Simulation summary

| compound | symmetry | functional | theoretical DD-RSH-CAM band gap [eV] |
|---|---|---|---|
| Zn2ScO2N | P-3m1, no. 164 | DD-RSH-CAM | 2.56 |